Simulation summary

VW4Cr3 (space group P4/mmm) / DFT-r2SCAN / cell volume per atom: 13.8 Å^3/atom
MgNb (space group P4/nmm) / DFT-r2SCAN / cell volume per atom: 20.1 Å^3/atom